Formula  Symmetry  Method  Result
ThSnSe3  Cmcm  r2SCAN+rVV10  unit cell volume (20 atoms) 552.8 Å³; volume per atom 27.64 Å³
AlB2-type ScB2  P6/mmm  GGA-PBE  unit cell volume 30.12 Å³; number of formula units Z 1; volume per atom 10.04 Å³
CsBaPS4  Pnma  r²SCAN  unit cell volume (28 atoms) 821.2 Å³; volume per atom 29.33 Å³
Tl4Al2SiTe2S5  P-1  r2SCAN+rVV10  unit cell volume 789.6 Å³; number of atoms in the cell 28; volume per atom 28.20 Å³
MnBr4  P2/c  r2SCAN+U+rVV10  unit cell volume (10 atoms) 272.5 Å³
ZrOsB  I41/amd  r²SCAN  unit cell volume (24 atoms) 323.5 Å³
rock-salt GeTe  -  GGA-PBEsol  unit cell volume (8 atoms) 206.2 Å³
BaPbNb2O6  I4/mmm  SevenNet-0 (machine-learned potential)  unit cell volume 281.9 Å³; number of atoms in the cell 20